Simulation summary

r2SCAN meta-GGA gives Sr2Zn3Ga5 (P-4m2) a stiffness matrix element C11 of 100 GPa, a stiffness matrix element C12 of 28.1 GPa, a stiffness matrix element C13 of 41.6 GPa, a stiffness matrix element C33 of 104 GPa and a stiffness matrix element C66 of 32.1 GPa.

DFT (PBEsol) gives Cl substituting for O (Cl(O)) in Ba2MgB2O6 (R-3m) (1 in every 24 substituted) a net spin magnetic moment per cell of 1 Bohr magnetons and a largest on-site spin moment of 0.263 Bohr magnetons.